Computed values

formula; space group; theory; specific heat at 300 K [J/(g K)]; electrons part of heat capacity [J/(mol K)]
CrB-type CaSi; -; r²SCAN; 0.687; 0.6
rock-salt HfN; -; r²SCAN; 0.213; 0.4
YB4; P4/mbm; r²SCAN; 0.552; 0.5
AlB2-type CrB2; P6/mmm; r²SCAN; 0.652; 0.6
beta-CoAl; -; r²SCAN; 0.507; 0.2
CaRh2Ge2; I4/mmm; r²SCAN; 0.306; 1.0
HfTi3C4; Pm-3m; r²SCAN; 0.392; 0.8
Al8C3N4; R-3m; r²SCAN; 0.796; 2
BaZn2Sn2; P4/nmm; r²SCAN; 0.250; 1.0
Co3NiSi8; Pm-3m; r²SCAN; 0.558; 2
V5Se4; C2/m; r²SCAN; 0.372; 0.9
Ni3PdSi4; P21/m; r²SCAN; 0.458; 1.6
L12 Cu3Al; -; r²SCAN; 0.441; 0.8